HSE06+BSE predicts that trigonal Ba2BrH3 (space group P-3m1, #164) (using the Ba2H3I cell parameters) has a n at 589 nm including e–h interaction of 2.256.
HSE06+BSE gives cubic Al6BGaN8 (space group F-43m, #216) (6 GPa) a n at 589 nm including e–h interaction of 2.217.
HSE06+BSE predicts that trigonal Br3CsRb2 (space group P-3m1, #164) has a n at 589 nm including e–h interaction of 1.783.